Simulation summary

crystal  symmetry  system  method  result
Cu-Zn-In compound Cu6Zn5In  Cmmm  -  r2SCAN  5p orbital population per In atom (occupied states) 3.3; DOS-weighted average of E − EF over occupied In 5p states -3.93 eV
YbCd4O(BO3)3  Cm  -  r2SCAN  magnetic moment 0.06 Bohr magnetons per atom
Cs3ScPu2Se6 (cesium scandium plutonium selenide)  C2/m  -  r²SCAN+rVV10  electron effective mass me* along the a direction 13 m_e; conduction-band effective mass along b 16 m_e
BaSb2B4O12  C2/c  electrons  r²SCAN + spin-orbit coupling  Seebeck coefficient at 600 K and a carrier concentration of 1e+18 cm⁻³ -540 μV K⁻¹; Seebeck coefficient at 600 K and a carrier concentration of 1e+19 cm⁻³ -344 μV K⁻¹; Seebeck coefficient at 600 K and a carrier concentration of 1e+20 cm⁻³ -163 μV K⁻¹
Li-Ir-Ga compound Li2IrGa  F-43m  -  r2SCAN  unscreened Drude ħω_p 6.68 eV; lowest bulk plasmon energy 6.16 eV; quasi-static Q_LSPR (−ε1/ε2) at 633 nm 0.61; solar absorptance at zero transmittance 30 %; visible light transmission (VLT) through a 10 nm film 27 %; absorptive part ε2 of the interband dielectric function averaged from 800 to 2500 nm 29
La2Fe2GeSi  P4mm  -  r2SCAN  bulk modulus K 66 GPa
Cd2GeSiP4  I-4  -  r²SCAN + spin-orbit coupling  intrinsic electron or hole concentration at 900 K 4.5e+15 per cm³
film of TiN(100) on Ag3AsS3(11-20)  -  -  r²SCAN+rVV10  minimum interfacial distance 2.24 Å; interface dipole potential -1.19 eV